Computed values

Calculations on Ba2CuN2 in #139 with DFT (r2SCAN) yield a computed band gap E_g of the nonmetallic spin channel of 0.75 eV.
With DFT (r2SCAN), we obtain for Ca2ScHfO6 in #14 a computed band gap E_g of the nonmetallic spin channel of 5.42 eV.
Calculations on Ac3Mg2TcO9 in #164 with DFT (r2SCAN) yield a computed band gap E_g of the nonmetallic spin channel of 1.95 eV.
Calculations on CaEuCr2O6 in #31 with r2SCAN+U yield a computed band gap E_g of the nonmetallic spin channel of 3.40 eV.
Calculations on LiTl2MnCl6 in P-3m1 with r2SCAN+U+rVV10 yield a computed band gap E_g of the nonmetallic spin channel of 3.96 eV.
With DFT (r2SCAN), we obtain for Li2MnPuSe4 in #10 a computed band gap E_g of the nonmetallic spin channel of 2.36 eV.
Calculations on RbAgRu2O8 in C2/m with DFT (r2SCAN) yield a computed band gap E_g of the nonmetallic spin channel of 1.24 eV.
With r2SCAN+U, we obtain for Sr3CaFe4O12 in #123 a computed band gap E_g of the nonmetallic spin channel of 1.05 eV.
Calculations on Ba3Gd2O7 in #139 with DFT (r2SCAN) yield a computed band gap E_g of the nonmetallic spin channel of 4.70 eV.
Calculations on Sr2NiSbO6 in #12 with r2SCAN+U yield a computed band gap E_g of the nonmetallic spin channel of 1.91 eV.